compound & space group & case & method & remark & result \\
\hline
Ba2Au & Cmce & - & r²SCAN & - & formation energy per atom -0.6 eV atom⁻¹ \\
Sr2AlSi & P2_1/m & - & r²SCAN & - & spectral reflectance R(λ) at 450 nm 42 %; spectral reflectance R(λ) at 550 nm 38 %; spectral reflectance R(λ) at 633 nm 46 %; spectral reflectance R(λ) at 650 nm 46 % \\
KMnBr5 & P-1 & - & HSE & - & theoretical electronic band gap 1.3 eV \\
ScZr2Fe & Imm2 & - & r²SCAN & - & net spin moment 0.0 Bohr magnetons per atom \\
WC-type NbN & P-6m2 & dilute Ru solute & r²SCAN & it replaces Nb; with a chemical potential of -1.63 eV for the replaced atom & E_sol relative to the pure solute element 2.19 eV \\
Ba2TiNbO6 & Fm-3m & - & r²SCAN & - & theoretical electronic band gap 0.0 eV \\
amorphous indium-arsenic-antimony-selenium (17 at.% In, 6 at.% As, 16 at.% Sb and 61 at.% Se) & - & - & r²SCAN+rVV10 & a learned potential made the glass & volumetric mass density 5.223 g/cm3; Young's modulus E 24.978 GPa; mean nearest-neighbour bond distance 2.662 Å; ΔE_form -0.323 eV atom⁻¹ \\
film of cubic ZnSe(110) on rhombohedral GaF3(10-14) & - & - & r²SCAN+rVV10 with HSE06 band edges & - & valence-band offset (ZnSe minus GaF3) 5.49 eV; conduction-band offset (ZnSe minus GaF3) 0.07 eV \\